With r2SCAN+U, we obtain for Na3NiO3 (P-1) a V/N of 13 Å^3/atom.
With r2SCAN+rVV10, we obtain for monoclinic C16H14Cl2Cu2N2O2 (P2_1/c) a m*h,b of 3.5 m_0 and a c-axis hole effective mass of 14 m_0.
Calculations on Mg6Se5S (C2/m) (at 300 K) with DFT-r2SCAN yield a lattice thermal conductivity of 4.8 W/(m·K), a lattice thermal conductivity κl in the absence of isotopic disorder of 4.9 W/(m·K), a κph with boundary scattering for 100 nm grains of 2.9 W/(m·K), a phonon thermal diffusivity of 2.5 mm²/s, a constant-volume heat capacity of 1.94 MJ/(m³ K) and an anharmonic linewidth/frequency (heat-capacity-weighted, %) of 3.2.
Calculations on hillite Ca2Zn(PO4)2·2H2O with DFT-r2SCAN yield a magnitude of CQ(Zn) of 16.8 MHz, a highest pure quadrupole resonance frequency of zinc of 4.93 MHz, a principal component of the electric field gradient at the phosphorus site of -2.02 ×10²¹ V/m² and a ηQ(P) of 0.41.
With DFT-r2SCAN, we obtain for monoclinic MoSb2S (C2/m) an Im ε_inter at ħω = 3 eV of 17 and an Im ε_inter at ħω = 5 eV of 11.
Calculations on Ti5Ir3 (P4/mmm) with r2SCAN+rVV10 yield a V/N of 15 Å^3/atom.
Calculations on 1T-Nb2CS2 (P-3m1) with DFT-r2SCAN yield a resistivity at room temperature with current parallel to a of 62 μΩ cm and a ρ (I ∥ c) at room temperature of 1300 μΩ cm.
Calculations on tetragonal Ti2Cu2Au (P4/mbm) with DFT-r2SCAN yield a resistivity–mean free path product along the worst axis of 25.0 ×10⁻¹⁶ Ω m².
With DFT-r2SCAN, we obtain for monoclinic YNiAu (C2/m) a density of states at the Fermi level of 0.68 per eV per atom.
Calculations on trigonal Y2PI2 (P-3m1) with r2SCAN+rVV10 yield an unscreened intraband plasma energy of 3.11 eV, a minimum unscreened plasma energy over polarizations of 0.60 eV, a lowest plasmon energy of 1.52 eV, an interband transition threshold of 0.95 eV, a spectral width of the transmission window above the plasmon of 0.83 eV and a solar absorptance of an opaque sample of 67 %.
With DD-RSH-CAM, we obtain for fluorine replacing oxygen in monoclinic BaSrMgSi2O7 (P2_1) (Wyck. 2a, frac. coords. 0.24 0.69 0.13) a (1+/1−) level relative to the valence band maximum of 7.10 eV and a (1+/1−) level's depth below the conduction band minimum of 1.52 eV.
Calculations on rhombohedral Ba2AgO2Br (R-3m) with r2SCAN+rVV10 shifted to the HSE06 gap yield a refractive index n (λ → ∞) of 1.90, a high-frequency relative permittivity of 3.60, an index of refraction n for 589 nm light of 1.95, a long-wavelength birefringence of 0.024, an optical anisotropy Δn (589 nm) of 0.034 and an Abbe number of 22.